With PBEsol+D3, we obtain for a sheet of InGaTe2 (two layers, turned 180°, Te over a hollow) a binding energy per unit area between the two layers of 0.339 J/m^2.